{"formula": "Al1 B5 N6", "sg": "No. 187", "xc": "PBE+D3(BJ)", "unit-cell volume (Z = 1) [Å³]": 122.3, "volume per atom [Å³]": 10.19}
{"formula": "C1 Ge2 Si1 Sn4", "sg": "No. 38", "xc": "r2SCAN+SOC", "cell volume [Å³]": 401.2, "number of atoms in the cell": 16, "volume per atom [Å³]": 25.08}
{"formula": "V", "sg": "No. 229", "xc": "PBE", "volume of the unit cell [Å³]": 26.95, "number of atoms in the cell": 2, "volume per atom [Å³]": 13.48}
{"formula": "N2 Ta1 V1", "sg": "No. 156", "xc": "PBEsol", "unit cell volume [Å³]": 133.9, "number of atoms in the cell": 12}